Within HSE06, InBi₂SbTe₆ [Pm, monoclinic] is found to have a calculated band gap of 0.4 eV.

MgCuF₄ [I4/mcm, tetragonal] was studied in HSE06, where its calculated band gap equals 5.4 eV.

Pt₃Th [P6₃/mmc, hexagonal] was studied in r2SCAN, where its calculated band gap equals 0.0 eV.

Within PBEsol, Y3Ga5O12 [Ia-3d] is found to have a calculated band gap of 3.5 eV. Measurements on it find a band gap of 6.6 eV (garnet, 298 K).

BaSrAuAs [F-43m] was studied in HSE06, where its calculated band gap equals 0.8 eV.

NbLuMg₂O₆ [R3, rhombohedral] was studied in HSE06, where its calculated band gap equals 5.4 eV.

Within HSE06, W₃Ca₃N₅ [P1̄, triclinic] is found to have a calculated band gap of 0.0 eV.

RuBiY₂O₈ [Cmmm, orthorhombic] was studied in HSE06, where its calculated band gap equals 1.6 eV.

ZnPb₃S₂Se₂ [R3m, rhombohedral] was studied in HISS, where its calculated band gap equals 1.2 eV.

scheelite-type barium tungsten oxide was studied in B3LYP, where its calculated band gap equals 6.6 eV.

Within HSE06, Tl2VF4 [I4/mmm] is found to have a calculated band gap of 1.5 eV.

Mg₂AsN₃ [Cmc2₁, orthorhombic] was studied in DD-RSH-CAM with spin-orbit coupling, where its calculated band gap equals 5.0 eV.

Within HSE06, MoScN₃ [Ama2, orthorhombic] is found to have a calculated band gap of 1.7 eV.

Rb2Pt(CN)4 [Imma] was studied in HSE06, where its calculated band gap equals 3.5 eV.

Ni₅Ir [P6̄2m, hexagonal] (-0.75% equibiaxial strain in (0001)) was studied in LDA, where its calculated band gap equals 0.0 eV.

BeHg₄Se₅ [I4̄, tetragonal] was studied in GW (G0W0@HSE06), where its calculated band gap equals 0.8 eV.